First-principles data

Crystal	Space group	Theory	ε_inf	Lattice contribution to the permittivity ε_latt	Refraction index	Optical birefringence	Below-bandgap Fresnel reflectance	Electronic polarizability αe [Å³ per formula unit]	measured
y-yttrium disilicate	-	r2SCAN	3.08	9.27	1.76	0.019	0.075	14.1	Y2Si2O7 (phase not stated): refractive index 1.738 (at 589 nm, middle principal value)
AgBi2F8	C2/m	r2SCAN and HSE06	3.58	34.8	1.89	0.465	0.095	16.3	-